[r2SCAN+rVV10 shifted to the HSE06 gap] Br8 Pa1 Zn2 (C2/m, monoclinic): real part of the refractive index for E ∥ b at 589 nm = 1.73, refractive index at 589 nm in a direction 28° from the a axis = 1.77, refractive index (589 nm, 44° from c) = 1.80
[r2SCAN shifted to the HSE06 gap] Ba1 F6 Sb1 (C2/m, monoclinic): real part of the refractive index for E ∥ b at 589 nm = 1.09, refractive index (589 nm, 4° from c) = 1.09, 589 nm index of refraction with vibration direction approximately normal to (100) = 1.10
[r2SCAN] Ag1 F6 In1 Tl2 (Fm-3m, cubic): first-neighbor distance r(In–F) = 2.07 angstrom, first-neighbor distance r(Ag–F) = 2.37 angstrom, first-neighbor distance r(Tl–F) = 3.15 angstrom
[r2SCAN+rVV10] amorphous (Ga₂O₃)₀.₂₅₈(SnO₂)₀.₄₇₈(ZnO)₀.₂₆₄ (remark: a learned potential made the glass): phonon heat capacity Cv(500 K) in the harmonic approximation = 0.510 J/(g K), phonon heat capacity Cv(600 K) in the harmonic approximation = 0.527 J/(g K)
[r2SCAN] Fe2 V1 W1 (P4/mmm, tetragonal): bandgap calculated with spin–orbit coupling (SOC) = 0.00 eV
[r2SCAN] Ba3 Mo1 O9 Sc2 (P-3m1, trigonal): Ba 5p electron count per atom (filled states) = 5.9, occupied Ba 5p band center relative to the valence band maximum = -10.57 eV, Sc 3d electron count per atom (filled states) = 1.3, occupied Sc 3d band center relative to the valence band maximum = -2.16 eV, Mo 4d electron count per atom (filled states) = 3.4, occupied Mo 4d band center relative to the valence band maximum = -4.35 eV
[r2SCAN+rVV10] Ni2 Se3 Te1 (R-3m, rhombohedral): ΔHf = -0.28 eV per atom
[r2SCAN] amorphous La₄₀O₆₀ (at.%), interstitial Mg, averaged over sites (remark: the same calculation in HSE06 failed its lab check; a learned potential made the glass): (2+/+) CTL above the VBM = 3.25 eV, (+/0) CTL above the VBM = 3.53 eV, (2+/0) CTL above the VBM = 3.39 eV
[r2SCAN with HSE06 band edges] Cu2 S1 Si1 Te3 Zn1 (Cm, monoclinic), Mn substitutional on Zn, optimal growth conditions for forming the defect: formation energy at the VBM for charge state -1 = 1.58 eV
[r2SCAN+U] Mg2CoNpO6 (R3): Co local moment = 2.58 Bohr magnetons, Np local moment = 1.12 Bohr magnetons
[r2SCAN] In1 Mn2 Se8 W3 (Cm, monoclinic) (remark: the magnetic order is undecided): maximum atomic magnetic moment μ_max = 4.31 Bohr magnetons, saturation magnetization = 0.04 T
[r2SCAN] Ni1 Pd3 Zn2 (P4/mmm, tetragonal): volume per atom = 13.6 A^3/atom
[r2SCAN+rVV10] MgRh2Sb (Fm-3m), (221) surface: surface formation energy = 1.23 J m⁻²
[r2SCAN] As3 Cu4 O12 Pb1 (P-1, triclinic): spin contribution to the total magnetic moment with SOC = 1.99 μB per formula unit
[r2SCAN with HSE06 band edges] trigonal Y₂O₂S, O-on-S antisite defect, optimal growth conditions for forming the defect: formation energy for EF in the middle of the band gap = 1.13 eV
[r2SCAN] As1 Ga2 N1(11-20) slab (R3m, rhombohedral), 5.4-Å-thick slab: mean nearest-neighbor separation = 2.040 angstrom, separation of the film's two opposite outermost atomic planes = 4.535 angstrom, shortest nearest-neighbor distance = 1.869 angstrom